SevenNet-l3i5 (machine-learned potential) predicts that Ti$_{3}$Ir$_{2}$NiIn$_{2}$Si in Amm2 has a volume of the conventional unit cell (18 atoms) of 287.1 Å³.
DFT-r2SCAN gives Cd$_{2}$AgInS$_{4}$ in Cm a volume of the conventional unit cell (16 atoms) of 400.9 Å³.
DFT-PBEsol gives Ni$_{6}$In in R$\bar{3}$ a volume of the conventional unit cell (hexagonal axes, Z = 3) of 246.8 Å³ and a volume per atom of 11.75 Å³.
DFT-r2SCAN predicts that C14 TaCo$_{2}$ in P6$_{3}$/mmc has a volume of the conventional unit cell (12 atoms) of 154.0 Å³ and a volume per atom of 12.83 Å³.
DFT-r2SCAN predicts that Co$_{3}$Si in Pmmn has a volume of the conventional unit cell (8 atoms) of 84.48 Å³.
DFT-PBE gives BaSrBi$_{2}$Sb$_{2}$ in Cm a volume of the conventional unit cell (12 atoms) of 449.6 Å³ and a volume per atom of 37.47 Å³.
SevenNet-l3i5 (machine-learned potential) predicts that Cs$_{2}$HgInBr$_{6}$ in P4/mmm has a volume of the conventional unit cell of 374.0 Å³ and a number of formula units Z of 1.
DFT-r2SCAN gives ZnCdHg2SeTe3 in Pmm2 a volume of the conventional unit cell of 255.4 Å³ and a number of formula units Z of 1.
MACE-MPA-0 (machine-learned potential) gives yellow-phase CsPbI$_{3}$ a volume of the conventional unit cell of 973.1 Å³, a number of atoms in the cell of 20 and a volume per atom of 48.65 Å³.
MACE-MPA-0 (machine-learned potential) predicts that PtCuAl in P$\bar{3}$m1 has a volume of the conventional unit cell (6 atoms) of 83.68 Å³ and a volume per atom of 13.95 Å³.
PET-OMat-S (machine-learned potential) predicts that TaPd$_{2}$ in Immm has a volume of the conventional unit cell of 95.40 Å³ and a number of formula units Z of 2.
DFT-PBEsol gives Sr$_{2}$TiSnO$_{6}$ in I4/m a volume of the conventional unit cell (20 atoms) of 249.4 Å³ and a volume per atom of 12.47 Å³.
DFT-PBEsol gives InAlTe$_{2}$ in Cm a volume of the conventional unit cell of 475.4 Å³ and a number of formula units Z of 4.
DFT-r2SCAN gives RhVO$_{4}$ in I4$_{1}$md a volume of the conventional unit cell of 242.9 Å³ and a number of formula units Z of 4.
DFT-PBE gives SnGe3O8 in Cmmm a volume of the conventional unit cell (24 atoms) of 250.8 Å³ and a volume per atom of 10.45 Å³.
MACE-MPA-0 (machine-learned potential) predicts that CoCu$_{8}$ in I4/mmm has a volume of the conventional unit cell (Z = 2) of 214.5 Å³.